[r²SCAN+rVV10 shifted to the HSE06 gap] CuCa2Cs3Cl9 (space group C2/m, #12): calculated onset above band gap = 0.19 eV, onset of direct absorption at 10 per μm = 3.75 eV, direct absorption at 589 nm = 0.00 per μm, efficiency of an ideal solar cell 0.5 μm thick by direct absorption = 3.2 %